With r²SCAN, we obtain for RhPt$_{2}$Zn$_{5}$ (I4/mmm) an absorption of a small sphere in water (400 to 700 nm) of 21 μm²/μm³ and an absorption of a small sphere in water (700 to 1350 nm) of 5.1 μm²/μm³. With r²SCAN+U+rVV10, we obtain for Mg$_{2}$MnI$_{6}$ (P$\bar{3}$1m) a distance to the next valence band of its spin of 0.00 eV.